FeTa2Se4 [C2/m]
functional: r2SCAN
states at the Fermi level per eV per atom of its element (Fe 3d): 0.25
states at the Fermi level per eV per atom of its element (Ta 5d): 0.61
states at the Fermi level per eV per atom of its element (Se 4p): 0.083

Cu1 La1 S1 Sr1 Te2 [Cmcm]
functional: r2SCAN+rVV10
electron mass (along a): 0.36 m_e
electron mass (along b): 0.70 m_e
electron mass (along c): 0.89 m_e

Ga6 Ni6 Y1 [Immm]
functional: r2SCAN
magnetisation: 0.026 T
spin polarisation at Fermi level: 14 %

Al3 As1 In2 Sb4 [R3m]
functional: PET-OMAD-S (machine-learned potential)
energy of formation: -0.11 eV/atom